Calculated properties

Within DFT (r2SCAN), TaVWMo [Cmmm] is found to have a cell volume V of 250.4 Å³ and a number of formula units Z of 4.
AlMoN2 [R-3m] was studied in DFT (PBEsol), where its unit cell volume (hexagonal axes) equals 107.9 Å³ and its number of atoms in the cell equals 12.
Within DFT (PBEsol), Cd2HgSnTe4 [P1] is found to have a cell volume V (Z = 1) of 260.8 Å³ and a volume per atom of 32.60 Å³.
Within PET-MAD-S 1.6 (machine-learned potential), ScNaSSe [R3m] is found to have a unit-cell volume (hexagonal axes, Z = 3) of 288.2 Å³.
Ti4AuGaC2 [P-6m2] was studied in MACE-MPA-0 (machine-learned potential), where its unit-cell volume (Z = 1) equals 111.4 Å³.
ordered Hg0.5Zn0.5S [Pmc2_1] was studied in DFT (PBEsol), where its unit cell volume equals 176.3 Å³, its number of atoms in the cell equals 8 and its volume per atom equals 22.04 Å³.
Within MACE-MPA-0 (machine-learned potential), Hf2SnGeO8 [I-4m2] is found to have a unit-cell volume of 304.3 Å³ and a number of formula units Z of 2.
La2CuSi [Pmmm] was studied in DFT (PBEsol), where its unit cell volume (Z = 1) equals 94.45 Å³ and its volume per atom equals 23.61 Å³.
Within DFT (PBE), BaSrHf2O6 [I-42m] is found to have a unit cell volume of 289.3 Å³, a number of formula units Z of 2 and a volume per atom of 14.46 Å³.
Within DFT (PBEsol), GdNi4Sn [Cmmm] is found to have a unit cell volume (12 atoms) of 178.3 Å³ and a volume per atom of 14.86 Å³.
Within SevenNet-0 (machine-learned potential), SrNiPdSn [P-6m2] is found to have a cell volume (Z = 2) of 181.9 Å³ and a volume per atom of 22.74 Å³.
Within MACE-MPA-0 (machine-learned potential), Sc3ZnC [Cmcm] is found to have a conventional cell volume (20 atoms) of 359.3 Å³.
Sn2Si4GeC [Pm] was studied in DFT (r2SCAN), where its unit-cell volume equals 167.1 Å³ and its number of formula units Z equals 1.
Within hybrid DFT (HSE06), Ga2PSb [Pmc2_1] is found to have a volume of the conventional unit cell of 194.7 Å³ and a number of formula units Z of 2.
LaNi3Cu2 [P6/mmm] was studied in r2SCAN+SOC, where its cell volume (6 atoms) equals 86.70 Å³.
Cr2OF3 [C2/c] was studied in r2SCAN+U, where its volume of the unit cell equals 278.6 Å³ and its number of atoms in the cell equals 24.
Within DFT (r2SCAN), SrY3GaS3 [Pm-3m] is found to have a volume of the unit cell (8 atoms) of 190.3 Å³.
CuTaO3 [R-3c] was studied in MACE-MPA-0+D3(BJ) (machine-learned potential), where its unit-cell volume (hexagonal axes, Z = 6) equals 335.5 Å³.
Within PET-MAD-S 1.6 (machine-learned potential), InScS2 [P2] is found to have a volume of the conventional unit cell (Z = 2) of 184.5 Å³.
Within DFT (r2SCAN), Mn5Ni2Zn2Ga [C2/m] is found to have a unit cell volume of 269.8 Å³, a number of atoms in the cell of 20 and a volume per atom of 13.49 Å³.
SrAg4SbBi [R3m] was studied in DFT (PBEsol), where its conventional cell volume (hexagonal axes, Z = 3) equals 484.1 Å³.
Within DFT (r2SCAN), Ga4TeSeS2 [Fmm2] is found to have a unit cell volume of 788.8 Å³, a number of formula units Z of 4 and a volume per atom of 24.65 Å³.
Within r2SCAN+D3(BJ), CsSrF3 [Pm-3m] is found to have a conventional cell volume (5 atoms) of 107.3 Å³.
Sn4As3P [Pm-3m] was studied in PET-OMat-S (machine-learned potential), where its volume of the conventional unit cell equals 190.4 Å³ and its number of formula units Z equals 1.
Within DFT (PBEsol), KSbTe2 [R3m] is found to have a unit-cell volume (hexagonal axes, Z = 3) of 418.5 Å³ and a volume per atom of 34.88 Å³.
Within DFT (r2SCAN), CsVAs2S7 [C2] is found to have a unit cell volume (22 atoms) of 609.0 Å³.
Within DFT (r2SCAN), V5C2 [C2/c] is found to have a cell volume of 296.0 Å³, a number of atoms in the cell of 28 and a volume per atom of 10.57 Å³.
Within DFT (LDA), hcp Ti is found to have a unit-cell volume of 32.24 Å³ and a number of atoms in the cell of 2.
Within SevenNet-l3i5 (machine-learned potential), PbSrTi2O6 [P-6m2] is found to have a unit cell volume (Z = 1) of 140.0 Å³.
cubic CaF2 was studied in DFT (r2SCAN), where its unit cell volume (Z = 4) equals 160.6 Å³.
Within DFT (PBEsol), La4CuO7 [C2/m] is found to have a cell volume V (Z = 2) of 354.1 Å³.
Within DFT (r2SCAN), ordered Cd0.25Zn0.75Se0.25S0.25Te0.5 [Cm] is found to have a volume of the unit cell (16 atoms) of 419.0 Å³.